{"compound": "TcNa3O2N2", "space_group": "Fmm2", "method": "r²SCAN+rVV10", "magnetic moment [μB/formula unit]": 0.00}
{"compound": "Ga3Ce3Ge2O10S3", "space_group": "P-62c", "method": "vdW-DF-cx", "magnetic moment [μB/formula unit]": 3.00}
{"compound": "PdSiS3", "space_group": "Pmma", "method": "hybrid DFT (HSE06)", "magnetic moment [μB/formula unit]": 0.00}
{"compound": "Au2Cu6Pd4Y", "space_group": "Immm", "method": "DFT (r2SCAN)", "magnetic moment [μB/formula unit]": 0.00}
{"compound": "TmNaRb2Cl6", "space_group": "Fm-3m", "method": "r²SCAN0", "remark": "4f moments left out", "magnetic moment [μB/formula unit]": 0.00}
{"compound": "Zr2Ti3Ge4", "space_group": "P21/c", "method": "DFT (r2SCAN)", "magnetic moment [μB/formula unit]": 0.00}
{"compound": "NiFe", "space_group": "Pm-3m", "method": "TPSS", "magnetic moment [μB/formula unit]": 3.53}
{"compound": "Ga3Ir", "space_group": "P4_2/n", "method": "r²SCANh", "magnetic moment [μB/formula unit]": 0.00}
{"compound": "CsSc(SeO3)2", "space_group": "P63", "method": "r²SCAN+rVV10", "magnetic moment [μB/formula unit]": 0.00}
{"compound": "C54 TiSi2", "method": "DFT (r2SCAN)", "magnetic moment [μB/formula unit]": 0.00}
{"compound": "RuMgLaSrO6", "space_group": "P2_1", "method": "DFT (r2SCAN)", "magnetic moment [μB/formula unit]": 0.00}
{"compound": "Cd11GaC12N24", "space_group": "C2/m", "method": "B3LYP", "magnetic moment [μB/formula unit]": 0.00}
{"compound": "Al2NiCo", "space_group": "P4/mmm", "method": "DFT (r2SCAN)", "magnetic moment [μB/formula unit]": 1.03}
{"compound": "BeCd3Se4", "space_group": "P-43m", "method": "r²SCAN+rVV10", "magnetic moment [μB/formula unit]": 0.00}
{"compound": "Al2Ac2I", "space_group": "R-3m", "method": "r²SCAN+rVV10", "magnetic moment [μB/formula unit]": 0.00}
{"compound": "AlNi2Ca", "space_group": "P6_3/mmc", "method": "r²SCAN+rVV10", "magnetic moment [μB/formula unit]": 0.00}